DFT results

We ran r2SCAN meta-GGA on InPd₁₂Zr₃ (space group No. 123) and found that its electronic density of states at the Fermi level N(E_F) is 0.15 per eV per atom.

We ran HSE06 hybrid DFT on 211 MAX phase AlV₂C and found that its DOS within ~0.4 eV of E_F is 0.407 states/eV per atom.

We ran r2SCAN meta-GGA on GaInF₄ (space group No. 15) and found that its mean vibrational wavenumber of the In sublattice is 62 cm^-1, its mean vibrational wavenumber of the Ga sublattice is 252 cm^-1 and its mean vibrational wavenumber of the F sublattice is 286 cm^-1.

We ran r2SCAN meta-GGA on the (011) surface of FeSi (space group P21/c) and found that its electron work function is 4.73 eV.

When Cr incorporated on the Zn sublattice in ZnO (space group No. 216) is calculated with HSE06 hybrid DFT (remark: further charges may be stable), the trap level E_t − E_v (+2/+1) is 1.40 eV and the trap depth E_c − E_t (+2/+1) is 1.00 eV.

When the In₃Se₂ (010) surface (space group No. 43) (half a layer of In termination above Se) is calculated with r2SCAN+rVV10, the outward relaxation of surface In atoms relative to the slab center is -0.86 Å.

We ran r2SCAN meta-GGA on Ti3Fe2Sn3 (space group P-62m) and found that its electron occupation of the 3d subshell per titanium atom is 3.0, its centroid of the occupied Ti 3d PDOS (E_F = 0) is -1.73 eV, its electron occupation of the 3d subshell per iron atom is 6.9, its centroid of the occupied Fe 3d PDOS (E_F = 0) is -1.96 eV, its electron occupation of the 5s subshell per tin atom is 1.4 and its centroid of the occupied Sn 5s PDOS (E_F = 0) is -8.13 eV.

We ran r2SCAN meta-GGA on Zn₂PtLa₈ (space group No. 12) and found that its average Bader volume of La is 30.1 Å³, its average Bader volume of Pt is 35.9 Å³ and its average Bader volume of Zn is 31.1 Å³.

When P63/mmc Hf(0001) on P63/mmc Ru(10-10), fit 3 is calculated with r2SCAN+rVV10, the ideal work of separation is 5.93 J/m^2, the shortest film–substrate distance is 2.57 Å and the work function difference (Hf minus Ru) is -0.226 eV.

When PdDyGe (space group No. 59) is calculated with r2SCAN meta-GGA, the electron occupation of the 4p subshell per germanium atom is 3.0 and the centroid of the occupied Ge 4p PDOS (E_F = 0) is -2.96 eV.

We ran r2SCAN+rVV10 with HSE06 band edges on a Sr₂Ge (010)/rhombohedral Al₂O₃ (0001) stack, lattice match 2 and found that its valence band lineup (Sr₂Ge measured from Al₂O₃) is 6.13 eV and its conduction band lineup (Sr₂Ge measured from Al₂O₃) is -1.28 eV.

We ran HSE06 hybrid DFT on Ti substituting for Sc in K3ScCl6 (space group R-3) (1 in 4) and found that its calculated maximum gap around the Fermi energy is 2.877 eV, its calculated E_gap (HOMO-LUMO) is 2.877 eV, its total spin moment m_s of the cell is 1 μ_B and its largest atomic spin magnetic moment is 0.881 μ_B.

We ran r2SCAN meta-GGA on TlHgScSm (space group No. 216) and found that its M_tot (excl. 4f) is 0.90 μB per formula unit, its μ₀M (excl. 4f moments) is 0.11 T and its P(E_F) in % without 4f magnetic moments is 2.

We ran r2SCAN with spin–orbit coupling on BiSbTe (space group Pnma) (remark: The undoped crystal's own electrons and holes change the coefficient by 10 μV/K or more up to 10²⁰ per cm³ at 300 K, up to 10²⁰ at 600 K and up to 10²¹ at 900 K, and the second set's often at heavier doping and lower temperature too. Those values, of which some even have their sign reversed, hang on the overlap, and on giving electrons and holes the same relaxation time. r2SCAN can close a real gap. HSE06 gives these bands no gap) and found that its intrinsic electrical conductivity divided by the relaxation time at 300 K is 13 ×10¹⁸ per Ω m s, its intrinsic electrical conductivity divided by the relaxation time at 600 K is 18 ×10¹⁸ per Ω m s and its intrinsic electrical conductivity divided by the relaxation time at 900 K is 25 ×10¹⁸ per Ω m s.

We ran DFT-LDA on C₆H₁₈B₃Cl₆N₃Ge₃ (space group No. 161) (lattice fixed to that of C₆H₁₈B₃Cl₆N₃Si₃) and found that its calculated smallest valence-to-conduction band gap at the same k-point is 4.560 eV.

We ran vdW-DF-cx on TlScSe₂O₈ (space group No. 164) (remark: doubtful) and found that its directionally averaged hole effective mass (harmonic mean) is 2.518 m0.